Computed values

GaMn3NbZr [P-3m1, trigonal] / r²SCAN / unit cell volume: 188.9 Å³ / number of atoms in the cell: 12
O4SnZr [C2, monoclinic] / PBEsol / unit cell volume (24 atoms): 610.7 Å³
B2Ta3 [P4/mbm, tetragonal] / HSE06 / unit cell volume (10 atoms): 125.5 Å³
HfNiPt2 [P4/mmm, tetragonal] / PET-OMat-S (machine-learned potential) / volume of the unit cell (Z = 1): 61.09 Å³
AcAl3 [P63/mmc, hexagonal] / r²SCAN / volume of the unit cell (8 atoms): 195.6 Å³
GeHg3O4 [P1, triclinic] / r2SCAN+rVV10 / volume of the conventional unit cell (Z = 1): 136.6 Å³ / volume per atom: 17.08 Å³
Bi2Mg5NiO9 [Aem2, orthorhombic] / PBE0 / volume of the conventional unit cell: 786.8 Å³ / number of atoms in the cell: 68
S2Sc2Se [Immm, orthorhombic] / PBEsol / cell volume V: 220.1 Å³ / number of formula units Z: 2 / volume per atom: 22.01 Å³
LaNi4P4Sr [Cmmm, orthorhombic] / r²SCAN / conventional cell volume: 327.6 Å³ / number of atoms in the cell: 20
La3BiAl4O12 [Im-3m] / MACE-MPA-0 (machine-learned potential) / unit-cell volume (Z = 2): 444.5 Å³
L10 FePt [P4/mmm, tetragonal] / LAK / unit-cell volume (2 atoms): 29.16 Å³ / volume per atom: 14.58 Å³
Si [C2/m, monoclinic] / GFN1-xTB (tight binding) / cell volume (16 atoms): 365.6 Å³
KMnSe2 [I-4m2] / r²SCAN / unit cell volume: 214.1 Å³ / number of formula units Z: 2
F3HgRb [Pnma, orthorhombic] / r2SCAN+rVV10 / unit cell volume: 358.6 Å³ / number of formula units Z: 4 / volume per atom: 17.93 Å³
Hg2STe [R3m, rhombohedral] / r²SCAN / cell volume V (hexagonal axes): 734.3 Å³ / number of atoms in the cell: 24
Cu2YZn2 [I4/mmm, tetragonal] / r²SCAN / unit-cell volume: 166.1 Å³ / number of atoms in the cell: 10
MgYCu2 [Fm-3m] / LDA / unit-cell volume: 272.1 Å³ / number of formula units Z: 4
HfPTa2 [Cmcm, orthorhombic] / r²SCAN / volume of the unit cell: 275.0 Å³ / number of formula units Z: 4
O2Ti [P3121, trigonal] / rigid-ion Morse (force field) / cell volume (Z = 3): 172.7 Å³ / volume per atom: 19.19 Å³
HgO4Zn3 [P-4m2, tetragonal] / vdW-DF2 / unit-cell volume (8 atoms): 115.9 Å³
C2O2Rb [C2/m, monoclinic] / r²SCAN (remark: doubtful: it relaxed to a cell whose proportions differ from the given one's by over 8%) / unit cell volume: 327.3 Å³ / number of atoms in the cell: 20
α-GeTe [R3m, rhombohedral] / r²SCAN / volume of the conventional unit cell (hexagonal axes, 6 atoms): 167.2 Å³
MnNi2 [Immm, orthorhombic] / r²SCAN / volume of the conventional unit cell (Z = 2): 68.28 Å³ / volume per atom: 11.38 Å³
Bi2F17Na2V3 [P-1, triclinic] / r2SCAN+rVV10 / volume of the conventional unit cell: 333.6 Å³ / number of atoms in the cell: 24